| crystal | space group | case | theory | core-electron binding energy (CEBE) measured from the Fermi level [eV] | BE shift [eV] | initial-state contribution to the core-level shift [eV] | screening contribution to the core-level shift [eV] |
|---|---|---|---|---|---|---|---|
| Zr5Te6 | P-3m1, no. 164 | Te 3d level, reference: NiTe2, in space group 164 | r²SCAN | 572.98 | 0.36 | -0.23 | 0.59 |